Calculated properties

BSeF (P21/m, monoclinic)
functional: r2SCAN+rVV10
unit-cell volume (6 atoms): 99.72 Å³

RbGaCr2O8 (rubidium gallium chromium oxide) (C2/m, monoclinic)
functional: r2SCAN meta-GGA
unit-cell volume: 373.7 Å³
number of formula units Z: 2

CsNa2TaO4 (cesium sodium tantalum oxide) (P3121, trigonal)
functional: r2SCAN meta-GGA
unit-cell volume (24 atoms): 440.9 Å³

TmBi2O4Cl (P4/mmm, tetragonal)
functional: r2SCAN+rVV10
unit-cell volume (Z = 1): 129.3 Å³

La-Lu-Zr-Ga compound La2Lu3ZrGa4 (C222, orthorhombic)
functional: HSE06 hybrid DFT
unit-cell volume (20 atoms): 518.5 Å³

InGa3Se4 (indium gallium selenide) (Pm-3m, cubic)
functional: optB88-vdW
unit-cell volume: 184.3 Å³
number of formula units Z: 1

Ta3W2 (C2/m)
functional: PET-OMat-S (machine-learned potential)
unit-cell volume: 346.2 Å³
number of formula units Z: 4

Ga5Sb4As (I-4)
functional: DFT (PBE)
unit-cell volume (20 atoms): 573.1 Å³